{"formula": "Hf2TaRh", "sg": "P4/mmm", "xc": "r2SCAN", "bulk elastic modulus [GPa]": 169}
{"formula": "InGaZnO4", "sg": "P2/m", "case": "vacancy–Al defect pair (V(O)–Al(Ga)), ordered alloy", "xc": "HSE06", "remark": "shallow levels aren't counted", "maximum stable charge [e]": 2, "min. stable charge state [e]": 0}
{"formula": "Tl6SCl4", "sg": "P4/mnc", "case": "(101) slab, Cl-terminated, with Tl beneath", "xc": "r²SCAN+rVV10", "outward displacement of the outermost Cl atoms relative to the slab centre [angstrom]": -0.26}
{"formula": "YBiTeO6", "sg": "P-31c", "case": "mobile holes (h⁺)", "xc": "r²SCAN+SOC", "300 K Seebeck coefficient when doped to 1e+18 carriers per cubic centimeter [uV/K]": 424, "300 K Seebeck coefficient when doped to 1e+19 carriers per cubic centimeter [uV/K]": 231, "300 K Seebeck coefficient when doped to 1e+20 carriers per cubic centimeter [uV/K]": 77, "300 K Seebeck coefficient when doped to 1e+21 carriers per cubic centimeter [uV/K]": 40}
{"formula": "AgF3", "sg": "C2/m", "xc": "vdW-DF-C09", "remark": "doubtful: a missing or small moment may come from starting with too little spin, or none", "DOS within ~0.2 eV of EF [states/eV per atom]": 0.645}
{"formula": "In2GeBr2I2", "sg": "C2/m", "case": "on the lattice of In2SnBr2I2", "xc": "PBEsol", "lowest zone-center optical phonon frequency (negative if imaginary) [cm^-1]": -78.39, "average ε∞": 7.904, "static refractive index n(0) averaged over directions": 2.812}
{"formula": "CuN4H12I4", "sg": "C2/m", "xc": "r²SCAN+rVV10 and HSE06", "clamped-ion dielectric permittivity ε(∞)": 4.43, "index of refraction (n)": 2.10, "birefringence": 0.985, "reflectance in the transparent region below the gap": 0.126, "αe [Å³ per formula unit]": 39.9, "highest polar longitudinal optical phonon frequency [cm^-1]": 3483}
{"formula": "CaPtCd", "sg": "Pnma", "xc": "r2SCAN", "unscreened Drude plasma energy [eV]": 4.49, "lowest of the three principal unscreened plasma energies [eV]": 4.24, "lowest plasmon excitation energy [eV]": 10.54, "plasmonic quality factor −ε1/ε2 at 633 nm": 0.28, "total solar absorptance of an opaque surface [%]": 40, "daylight transmittance of a 10 nm film [%]": 31}
{"formula": "wurtzite InN", "sg": "P63mc", "case": "+1.5% shear strain between [11-20] and [1-100]", "experiment": "unstrained InN (P63mc): band gap 0.7 eV (approximate)", "xc": "r²SCAN+D3(BJ)", "remark": "doubtful: the gap is so narrow that the bands may be crossed or inverted", "computed minimum direct band gap [eV]": 0.058}
{"formula": "La3BiO2", "sg": "I4/mmm", "xc": "r2SCAN", "ε′(633 nm)": 4.9, "imaginary part of the dielectric function at 633 nm": 2.9}
{"formula": "Sc3Ni2Zn", "sg": "P4/mmm", "xc": "HSE06", "G_VRH [GPa]": 50.10, "Young's modulus (Voigt–Reuss–Hill average) [GPa]": 128.3, "C11 [GPa]": 171.3, "C12 [GPa]": 71.43, "C13 [GPa]": 63.06, "C33 [GPa]": 142.8}
{"formula": "C8H12Br2O4", "sg": "P21/c", "case": "O vacancy, site 4e at 0.12 0.07 0.11, in equilibrium with the phases into which the crystal would decompose", "xc": "r²SCAN+rVV10 with HSE06 band edges", "remark": "Its formation energy is below zero at every Fermi level, so either the crystal takes up this defect in bulk, or a competing phase that would limit it isn't listed", "midgap formation energy [eV]": -0.51}